IrNaCsCl6 (No. 149) / r2SCAN+rVV10 / mh (∥ ab): 7.3 mₑ / hole effective mass along c: 34 mₑ
La4AsTe7 (P-4m2) / r2SCAN meta-GGA / mean density of states in a window of roughly ±0.4 eV centred on EF: 0.178 states/eV per atom / G_VRH: 29.54 GPa / E_VRH: 75.74 GPa / elastic tensor component C11: 96.95 GPa / elastic tensor component C12: 52.51 GPa / elastic tensor component C13: 32.06 GPa
In2PdAu (No. 6) / r2SCAN meta-GGA / ρ_calc: 11.26 g/cm³ / average nearest-neighbour interatomic distance: 2.794 Å / lattice parameter a: 3.421 Å / cell parameter along the b axis: 4.334 Å / c lattice constant: 5.533 Å / cell angle beta (conventional cell): 106.6 degrees
LiNaSb2S4 (No. 5) / r2SCAN with spin–orbit coupling / valence-band spin splitting: 0.00 meV / SOC-induced conduction-band spin splitting: 75 meV